Calculated properties

| Compound | Space group | Method | Transparency bandwidth above the lowest plasmon energy [eV] | Hyperbolic bandwidth [eV] | C* value in CIELAB colour space | L* | a* (CIE 1976 L*a*b*) | Color coordinate b* |
|---|---|---|---|---|---|---|---|---|
| LuSe<sub>2</sub> | No. 71 | r2SCAN meta-GGA | 0.00 | 2.19 | 19 | 71 | -5 | 19 |